{"formula": "TlAuNpS3", "sg": "Cmcm", "xc": "DFT-r2SCAN", "Bader volume averaged over Tl sites [Å³]": 29.4, "Bader volume averaged over Au sites [Å³]": 23.7, "Bader volume averaged over Np sites [Å³]": 19.1, "Bader volume averaged over S sites [Å³]": 27.0}